Calculated properties

crystal & space group & system & theory & remark & γ$_{surf}$ [J m⁻²] \\
\hline
Pb$_3$CdS$_2$Se$_2$(11$\bar{2}$0) & R$\bar{3}$m & 10.4 Å thick film & optB86b-vdW & doubtful: it includes the strain energy of another functional's geometry & 0.56 \\
HoHg3 & P63/mmc & (0001) surface, ending in HoHg3 over HoHg3 & r2SCAN meta-GGA & - & 0.74 \\
beta-La$_2$WO$_6$(001) & - & top layer O, then O and 2 O & r2SCAN meta-GGA & - & 0.73 \\
Sr2Pd2Ag & P4/mbm & (100) surface, 18.5 Å film & DFT (PBEsol) & - & 0.81 \\